Calculated properties

At the r²SCAN+rVV10 level, (H₃O)SO₃F in Pnma shows a hole mass (along b) of 4.7 m_e, a hole mass (along c) of 5.1 m_e and a hole mass (along a) of 22 m_e.

At the r²SCAN+rVV10 level, a-Sn₀.₁₅Ge₀.₅S₀.₃₅ (remark: a learned potential made the glass; its conductivities tend to be high) shows a Cahill-Pohl minimum thermal conductivity at 300 K of 0.51 W/(m K), a Cahill-Pohl minimum thermal conductivity at high temperature of 0.53 W/(m K), a longitudinal speed of sound of 3.74 km/s and a transverse speed of sound of 2.07 km/s.

According to r²SCAN, TaPd17Zn7Al7 in F-43m has a bulk modulus of 168 GPa.

At the r²SCAN level, eta-carbide-type Ti₄Ni₂O shows an interband ε2 (3 eV) of 20 and an interband ε2 (5 eV) of 8.9.

According to HISS, Ti2TaV3C4 in P-3m1 (at 4 GPa) (remark: doubtful: the cell isn't fully relaxed) has a magnetic moment of 0.30 μB per atom.

According to r²SCAN + SOC, negative charge carriers (e⁻) in K₂ZnBr₄ in P2₁/m has a Seebeck coefficient at 600 K (doping 1e+18 per cm³) of -466 μV/K, a Seebeck coefficient at 600 K (doping 1e+19 per cm³) of -272 μV/K and a Seebeck coefficient at 600 K (doping 1e+20 per cm³) of -106 μV/K.

According to r²SCAN+rVV10 shifted to the HSE06 gap, LiCuCl₄ in P2₁/c has a theoretical onset above band gap of 0.17 eV, an onset of direct absorption at 10 per μm of 2.01 eV, a direct absorption at 589 nm of 17 per μm and an efficiency of an ideal solar cell 0.5 μm thick by direct absorption of 25.4 %.

According to r²SCAN+rVV10, the (11-20) surface of Mg5Te4Se in P3m1 has a surface ionization energy of 6.10 eV.